Compound & Space group & Method & Result \\
\hline
MgIn4Sn5 & P4/mmm & r2SCAN & unscreened free-carrier plasma energy ħω_p 8.91 eV; lowest of the three principal unscreened plasma energies 8.59 eV; energy of the lowest-lying plasmon 12.38 eV; Q_LSP (−ε′/ε″) at 633 nm 1.9; opaque-surface solar absorptance α_sol 13 %; visible transmittance T_vis at a film thickness of 10 nm 13 % \\
Ge4 La2 Pt3 Y1 & #115 & r2SCAN & unscreened free-carrier plasma energy ħω_p 3.40 eV; lowest of the three principal unscreened plasma energies 1.55 eV; energy of the lowest-lying plasmon 13.88 eV; opaque-surface solar absorptance α_sol 47 %; visible transmittance T_vis at a film thickness of 10 nm 30 %; width of the hyperbolic region 0.00 eV \\